Calculated properties

CrRh2Ir [Amm2, No. 38] / DFT (r2SCAN) / mean net atomic charge of Cr from Bader analysis 1.06 e / mean net atomic charge of Rh from Bader analysis -0.26 e / mean net atomic charge of Ir from Bader analysis -0.53 e
melt-quenched amorphous In29.4Sn8.8O61.8 / r2SCAN+rVV10 (remark: a learned potential made the glass) / mass density ρm 6.80 g cm⁻³
NbP2 [C2/m, No. 12], uniaxially strained by +1.2% along [010] / MS0 / strain energy Es 1.637 meV/atom / uniaxial stress σ (positive in tension) 2.891 GPa
NbB(010) (CrB structure)–La(111) interface / r2SCAN+rVV10 / separation work 3.06 J/m² / work of adhesion (capped at twice the metal surface energy) 1.70 J/m² / equilibrium wetting angle θeq 0 ° / vertical distance across the interface 2.38 Å
C54 TiGe2 [Fddd, No. 70], +1% biaxial (001) strain at constant perpendicular cell length / DFT (PBEsol) / frequency of the lowest Γ-point optical mode (negative values denote imaginary frequencies) 88.69 cm⁻¹
Sr2InTaO6 [P2_1/c, No. 14], electrons as charge carriers / r2SCAN+SOC / S at carrier concentration 1e+18 cm⁻³ and T = 600 K -648 uV/K / S at carrier concentration 1e+19 cm⁻³ and T = 600 K -450 uV/K / S at carrier concentration 1e+20 cm⁻³ and T = 600 K -261 uV/K / S at carrier concentration 1e+21 cm⁻³ and T = 600 K -106 uV/K
Pt3Au3NiSn [Amm2, No. 38] / SevenNet-l3i5 (machine-learned potential) / frequency of the lowest Γ-point optical mode (negative values denote imaginary frequencies) 44.55 cm⁻¹
Zr2AlSb3 [P-4m2, No. 115] / DFT (r2SCAN) / mean net atomic charge of Zr from Bader analysis 1.38 e / mean net atomic charge of Al from Bader analysis 0.58 e / mean net atomic charge of Sb from Bader analysis -1.12 e
Ca3SiO [Imma], -1% biaxial strain in the (001) plane / DFT (r2SCAN) (remark: without LO-TO splitting) / top zone-centre optical mode 409 cm⁻¹
NaS2 [I-42d, No. 122], sodium vacancy (V(Na)), Wyckoff 8d, x = 0.27, y = 0.25, z = 0.12 / r2SCAN with HSE06 band edges (remark: further charges may be stable) / (−/0) acceptor level above the valence band 1.09 eV / (−/0) acceptor level below the conduction band 2.00 eV
ScNiGe2 [R-3m] / DFT (r2SCAN) / shortest Ni–Ge bond length 2.40 Å / shortest Sc–Ge bond length 2.77 Å
Cs2CuBrCl3 [I4mm] / r2SCAN+rVV10 / net spin moment 0.14 Bohr magnetons per atom